{"formula": "O2Ta11", "sg": "P1, #1", "xc": "DFT-r2SCAN", "ΔEf [eV per atom]": -0.61}
{"formula": "InPd8V2", "sg": "C2/m, #12", "xc": "DFT-r2SCAN", "ΔEf [eV per atom]": -0.33}
{"formula": "Ca7Ge13Ni4", "sg": "P4/m, #83", "xc": "DFT-r2SCAN", "ΔEf [eV per atom]": -0.53}
{"formula": "Au2Zn3", "sg": "P-3m1, #164", "xc": "DFT-PBEsol", "ΔEf [eV per atom]": -0.18}
{"formula": "Ce2PaRb3S6", "sg": "C2/m, #12", "xc": "r2SCAN+rVV10", "ΔEf [eV per atom]": -1.98}
{"formula": "BC3Sc3", "sg": "P4/mmm, #123", "xc": "DFT-r2SCAN", "ΔEf [eV per atom]": -0.68}
{"formula": "Au3NbSe2Te2", "sg": "Cmm2, #35", "xc": "r2SCAN+rVV10", "ΔEf [eV per atom]": -0.29}
{"formula": "RbPrF4", "sg": "Pnma", "xc": "r2SCAN+rVV10", "ΔEf [eV per atom]": -4.01}
{"formula": "Al2LaY4", "sg": "R-3m, #166", "xc": "TM", "remark": "doubtful: it includes the strain energy of another functional's geometry", "ΔEf [eV per atom]": -0.21}
{"formula": "As3H4SbSr4", "sg": "Cm, #8", "xc": "SevenNet-0+D3(BJ) (machine-learned potential)", "remark": "doubtful: it relaxed to a cell whose proportions differ from the given one's by over 8%", "ΔEf [eV per atom]": -0.79}
{"formula": "O6Si2SnZn", "sg": "C2/c, #15", "xc": "DFT-r2SCAN", "ΔEf [eV per atom]": -2.35}
{"formula": "K4MnNp3S8", "sg": "R-3m, #166", "xc": "r2SCAN+rVV10", "ΔEf [eV per atom]": -1.76}
{"formula": "CuF6LiSr", "sg": "P312, #149", "xc": "DFT-r2SCAN", "ΔEf [eV per atom]": -2.90}
{"formula": "Ca5Mn2N6", "sg": "Pm, #6", "xc": "DFT-r2SCAN", "ΔEf [eV per atom]": -0.87}
{"formula": "CoGe2Ni9", "sg": "P4/mmm, #123", "xc": "DFT-r2SCAN", "ΔEf [eV per atom]": -0.15}
{"formula": "Al3La5Mg", "sg": "P63/mcm, #193", "xc": "DFT-r2SCAN", "ΔEf [eV per atom]": -0.26}
{"formula": "AgBHf2O6", "sg": "P21/c, #14", "xc": "DFT-r2SCAN", "ΔEf [eV per atom]": -2.87}
{"formula": "Co8NbRu4TiW2", "sg": "I4mm, #107", "xc": "DFT-r2SCAN", "ΔEf [eV per atom]": 0.01}
{"formula": "CuSbTe2", "sg": "Pna21, #33", "xc": "r2SCAN+rVV10", "ΔEf [eV per atom]": 0.00}
{"formula": "Ge2H12Al2N2", "sg": "P21/c", "xc": "r2SCAN+rVV10", "ΔEf [eV per atom]": -0.12}
{"formula": "BiRb3Se8U3", "sg": "R-3m, #166", "xc": "r2SCAN+rVV10", "ΔEf [eV per atom]": -1.44}
{"formula": "Hf3OSi", "sg": "Cmcm, #63", "xc": "MACE-MPA-0 (machine-learned potential)", "ΔEf [eV per atom]": -1.46}
{"formula": "LaNbO6Sr2", "sg": "P21/c, #14", "xc": "DFT-r2SCAN", "ΔEf [eV per atom]": -3.29}
{"formula": "BeBiO3", "sg": "R3, #146", "xc": "MACE-MPA-0+D3(BJ) (machine-learned potential)", "ΔEf [eV per atom]": -1.54}